DFT results

HSE06 run on Al3BGaP5 (R3m), (0001) biaxial strain, ε = -1% finished: calculated E_g^dir = 1.793 eV
r2SCAN+rVV10 run on C15H13FO2 (P-1) finished: distance to the convex hull = 204 meV per atom, crystal binding energy relative to isolated atoms = 5.12 eV per atom, mass per unit volume = 1.47 g/cm³
r2SCAN with HSE06 band edges run on perovskite strontium hafnium sulfide, Hf(i), at the defect's most favorable μ limit (remark: further charges may be stable) finished: midgap formation energy = -0.47 eV
r2SCAN+rVV10 run on AlCl6Rb3 (P2_1/c) finished: atomic volume = 29.6 Å³ per atom
r²SCAN run on Al3RhS6 (R-3) finished: band gap pressure coefficient = 9.6 meV/GPa, calculated derivative of the band gap with respect to ln V = -0.83 eV, calculated volume deformation potential of the minimum direct band gap = -0.77 eV, K = 86.8 GPa
r²SCAN run on C2TaZr2 (C2/c) finished: formation energy per atom = -0.81 eV per atom
r2SCAN+D3(BJ)-ATM run on dibarium trisilicate (Ba2Si3O8) (P2_1), biaxially strained by +1.5% in the (001) plane, cell otherwise fixed (remark: doubtful) finished: harmonic mean of the directional hole effective masses = 5.481 m0
r²SCAN run on CoFe2Ir (Fm-3m) finished: mass per unit volume = 11.88 g/cm³, signed distance to the hull of all other phases (positive above) = 23 meV per atom, crystal binding energy relative to isolated atoms = 5.47 eV per atom, density of states at the Fermi level = 0.63 per eV per atom
HSE06 with spin–orbit coupling run on InGaAs (In content 87.5%)–InAlSb (In content 31.25%) heterointerface, strained to InAs (001) finished: conduction band offset of In0.3125Al0.6875Sb with respect to In0.875Ga0.125As = 1.35 eV, valence band offset of In0.875Ga0.125As with respect to In0.3125Al0.6875Sb = -0.425 eV, calculated bandgap of In0.875Ga0.125As = 0.256 eV, calculated bandgap of In0.3125Al0.6875Sb = 1.18 eV
PET-MAD-S 1.6 (machine-learned potential) run on Ba6Ca3MgSr2 (Imm2) finished: lowest zone-center optical phonon frequency (negative if imaginary) = 24.52 cm-1
r²SCAN run on CaNi2Si (Pmmn) finished: real dielectric function ε_1(633 nm) = -1.1, imaginary part of the dielectric constant at a wavelength of 633 nm = 16
r²SCAN run on AlCo2Si (P4/mmm) finished: volume scaling exponent of the magnetic moment = 1.05, K = 218 GPa
r2SCAN with HSE06 band edges run on gamma-tellurium dioxide (P2_12_12_1), Li(i), at the defect's most favorable μ limit (remark: further charges may be stable) finished: midgap formation energy = 0.80 eV
r2SCAN+rVV10 run on Cl6KLiZr (P-31c) finished: average K Bader charge = 0.88 e, average Li Bader charge = 0.91 e, average Zr Bader charge = 2.47 e, average Cl Bader charge = -0.71 e
HSE06 run on CaCu7O12 (Im-3) finished: largest unsigned sphere-projected magnetic moment among copper sites = 0.98 Bohr magnetons
r²SCAN run on Ce3Cu4Sn4 (Immm) finished: Ce 5d projected DOS at the Fermi level (states/eV per Ce atom) = 0.35, Ce 4f projected DOS at the Fermi level (states/eV per Ce atom) = 0.59, Cu 3d projected DOS at the Fermi level (states/eV per Cu atom) = 0.067, Sn 5s projected DOS at the Fermi level (states/eV per Sn atom) = 0.010, Sn 5p projected DOS at the Fermi level (states/eV per Sn atom) = 0.19
r²SCAN run on In3La4Sn (I4/mmm), 119Sn Mössbauer spectrum finished: Sn isomer shift relative to CaSnO3 or SnO2 = 2.09 mm/s, ΔE_Q(Sn) = -0.04 mm/s, EFG tensor eigenvalue V_zz for Sn = 0.46 ×10²¹ V/m², tin electric field gradient (EFG) asymmetry parameter = 0.00
r²SCAN run on LaPt2ScSi2 (P-3m1) finished: 11 component of the elastic stiffness tensor in Voigt notation = 258 GPa, 12 component of the elastic stiffness tensor in Voigt notation = 105 GPa, 13 component of the elastic stiffness tensor in Voigt notation = 78.1 GPa, 33 component of the elastic stiffness tensor in Voigt notation = 172 GPa, 44 component of the elastic stiffness tensor in Voigt notation = 52.7 GPa, 14 component of the elastic stiffness tensor in Voigt notation = 11.0 GPa
r²SCAN run on Au2InPd (P4/mmm) finished: elastic modulus C13 = 133.8 GPa, elastic modulus C33 = 168.5 GPa, elastic modulus C44 = 37.77 GPa, VRH Poisson's ratio = 0.411, polycrystalline P-wave velocity = 3.509 km/s, transverse acoustic velocity v_T in polycrystalline form = 1.363 km/s
r2SCAN with HSE06 band edges run on zinc-blende beryllium selenide, N(Se), at the defect's most favorable μ limit finished: defect formation energy at the valence band maximum (q = 0) = 2.71 eV, defect formation energy at the valence band maximum (q = -1) = 2.91 eV
PBEsol with spin–orbit coupling run on BaPtSn3 (I4mm) finished: maximum phonon energy = 23 meV
r2SCAN+rVV10 run on AlCuSr2 (R3m) finished: shear elastic modulus = 7.8 GPa, E = 20.8 GPa, Poisson ratio = 0.34, mass per unit volume = 3.27 g/cm³, K = 20.6 GPa, universal anisotropy index A^U = 1.2
r2SCAN+U shifted to the HSE06 gap run on FeTiO3 (Cmcm) finished: refractive index n (λ → ∞) = 1.93, electronic contribution to the dielectric constant = 3.74, refractive index at 589 nm = 2.00, zero-frequency electronic birefringence Δn(0) = 0.130, double refraction for 589 nm light = 0.124, energy at which direct absorption first reaches 1 per micrometre = 2.99 eV; vs lab value: FeTiO3 (ilmenite, R-3): refractive index = 2.7 (at 589 nm, in the basal plane)
r²SCAN run on Al2Mn (Cmcm), Zn(Al) (next to 6 Al and 6 Mn), 1 of 24 replaced (remark: not the ground state) finished: near-Fermi-level density of states (DOS, window half-width ≈ 0.4 eV) = 0.439 states/eV per atom, degree of spin polarisation around E_F = -31.33 %, total spin moment per cell = 29.11 Bohr magnetons, highest spin moment of any atom = 2.832 Bohr magnetons